Simulation summary

Within DFT (r2SCAN), CdMg3N2O in P4/mmm, #123 is found to have a density of 4.604 g/cm³, a mean distance to the nearest neighbour of 2.067 Å, a lattice constant a of 3.094 Å, a lattice constant c of 8.642 Å and a mean distance from the Cd site to its 2 nearest neighbours of 2.070 Å.

AlInSb2 in Pmc2_1, #26 was studied in r²SCAN+rVV10, where its density equals 5.04 g/cm³, its energy above competing phases equals 12 meV/atom and its cohesive energy equals 3.20 eV/atom.

Ag2F6Ru in C2/m, #12 was studied in DFT (r2SCAN), where its density equals 5.40 g/cm³.

W3MoCu2Ru10 in P4/mmm was studied in DFT-PBEsol, where its density equals 13.53 g/cm³, its mean distance to the nearest neighbour equals 2.655 Å, its lattice constant a equals 5.446 Å, its lattice constant c equals 7.388 Å and its mean distance from the Ru site to its 12 nearest neighbours equals 2.690 Å.

Ba3Ga2InSr3 in P-62m, #189 was studied in DFT (r2SCAN), where its density equals 4.22 g/cm³.

Within r²SCAN+rVV10, LiInSiS4 in Imma is found to have a density of 3.48 g/cm³, an energy above competing phases of 120 meV/atom and a cohesive energy of 3.91 eV/atom.

Within DFT (r2SCAN), Ac2AuRb3S4 in P2_1/m, #11 is found to have a density of 4.96 g/cm³, an energy above competing phases of 20 meV/atom and a cohesive energy of 4.23 eV/atom.

Pt3SiSr3 in C2/m, #12 was studied in DFT (r2SCAN), where its density equals 8.29 g/cm³, its energy above competing phases equals 53 meV/atom, its cohesive energy equals 4.80 eV/atom and its states at Fermi level equals 0.36 per eV per atom.

amorphous As25Ge24Te51 was studied in r²SCAN+rVV10 (remark: a learned potential made the glass), where its density equals 5.290 g/cm³, its Young's modulus equals 23.519 GPa, its mean coordination equals 2.740, its mean bond length equals 2.611 Å and its formation energy equals 0.073 eV/atom.

AgCoI4 in C2, #5 was studied in DFT-PBEsol, where its density equals 5.446 g/cm³, its mean distance to the nearest neighbour equals 2.522 Å, its lattice constant a equals 8.439 Å, its lattice constant b equals 11.44 Å, its lattice constant c equals 5.988 Å and its β of the conventional cell equals 134.7 °.

Ca2CuSi in R3m, #160 was studied in r²SCAN+rVV10, where its density equals 2.65 g/cm³.

Within DFT (r2SCAN), B2FeO4 in C2/c, #15 is found to have a density of 4.24 g/cm³, an energy above competing phases of 33 meV/atom and a cohesive energy of 6.23 eV/atom.

KBaSnNbO6 in F-43m was studied in DFT (r2SCAN), where its density equals 5.98 g/cm³, its energy above competing phases equals -9 meV/atom and its cohesive energy equals 5.59 eV/atom.

Within r²SCAN+D4, Br6Cu2Mo in R-3, #148 is found to have a density of 4.99 g/cm³, an energy above competing phases of 48 meV/atom and a states at Fermi level of 0.61 per eV per atom.

moganite-type AlPO4 in P2/c was studied in DFT (r2SCAN), where its density equals 2.62 g/cm³, its energy above competing phases equals -78 meV/atom and its cohesive energy equals 5.91 eV/atom. Experiment gives AlPO4 (berlinite, P3121) a density of 2.616 g/cm³ (X-ray cell).

Within DFT (r2SCAN), NiRu in P4/mmm is found to have a density of 11.01 g/cm³, an energy above competing phases of 189 meV/atom, a cohesive energy of 5.29 eV/atom and a states at Fermi level of 1.15 per eV per atom.

Within DFT (r2SCAN), Pd4Se in Fdd2 is found to have a density of 10.5 g/cm³. In the lab, Pd4Se (P-421c) shows a density of 10.74 g/cm³ (pycnometry).

FK in P6_3/mmc, #194 was studied in DFT (r2SCAN), where its density equals 2.57 g/cm³, its energy above competing phases equals 37 meV/atom and its cohesive energy equals 3.76 eV/atom. Experimentally, FK (Fm-3m) has a cohesive energy of 3.81 eV per atom. Experimentally, FK (carobbiite, Fm-3m) has a density of 2.48 g/cm³.

melt-quenched amorphous Si0.88Mg0.12O1.716N0.11 was studied in r²SCAN+rVV10 (remark: a learned potential made the glass), where its density equals 2.460 g/cm³, its Young's modulus equals 81.001 GPa, its mean coordination of the cations equals 4.047, its mean bond length equals 1.682 Å and its formation energy equals -2.807 eV/atom.

Hf2S in P6_3/mmc, #194 was studied in r²SCAN+rVV10, where its density equals 11.22 g/cm³, its energy above competing phases equals -39 meV/atom, its cohesive energy equals 6.68 eV/atom and its states at Fermi level equals 0.37 per eV per atom. In the lab, it shows a density of 11 g/cm³ (x-ray).

Within DFT (r2SCAN), AlMn3V2 in P-3m1, #164 (nonmagnetic calculation) is found to have a density of 6.95 g/cm³, a cohesive energy of 3.89 eV/atom and a states at Fermi level of 1.046 per eV per atom.

Within r²SCAN+U, SrPbLaFeO6 in P21 is found to have a density of 7.21 g/cm³ and an energy above competing phases of 35 meV/atom.

Within DFT-PBEsol, Sr2VNbO6 in C2/m (spins alternating (010) planes) is found to have a density of 5.725 g/cm³ and a mean distance to the nearest neighbour of 2.091 Å.

Within DFT (r2SCAN), BaPdF6 in R-3 (remark: elastically unstable) is found to have a density of 4.73 g/cm³.